Simulation summary

Q: What does MACE-MPA-0 (machine-learned potential) give for LiRh2NiC (lithium rhodium nickel carbide) (No. 123)?
A: The unit cell volume is 60.50 Å³ and the number of atoms in the cell is 5.

Task: estimate the HSE result for MgCdZnSnS4 (I-4).
Answer: unit cell volume 400.4 Å³, number of atoms in the cell 16 and volume per atom 25.03 Å³

Q: What does GFN1-xTB (tight binding) give for In3Ga5P8 (indium gallium phosphide) (No. 6)?
A: The unit cell volume is 377.0 Å³ and the number of formula units Z is 1.

Task: estimate the PET-OMAD-S+D3(BJ) (machine-learned potential) result for YSc2N3 (yttrium scandium nitride) (No. 139).
Answer: unit cell volume 143.8 Å³ and number of atoms in the cell 12